Simulation summary

With PBEsol, we obtain for Ba8PdPtP2 [C2/m, no. 12] a density of states within about 0.4 eV of the Fermi level of 0.758 states/eV per atom, a shear modulus (Hill average) of 5.00 GPa, a Young's modulus (Hill average) of 13.36 GPa, a highest zone-centre vibration of the computed cell of 208.5 cm⁻¹, an energy of mixing from Ba4PtP and Ba4PdP in the P2/m structure of -0.483 meV/atom and a Poisson's ratio (Hill average) of 0.337.